Computed values

formula, symmetry, method, result
KCuVCl5, C2/c, r2SCAN+U, Curie temperature 23 K; mean field temperature 28 K; Curie Weiss temperature 28 K; magnon bandwidth 11 meV; spin wave stiffness 61 meV Å²; exchange stiffness 0.25 pJ/m
tetragonal Ti₃GaC, "P4/mbm, tetragonal", r2SCAN meta-GGA, colour CIELAB (L*) 77; colour CIELAB (a*) -2; colour CIELAB (b*) -3; colour CIELAB (C*) 4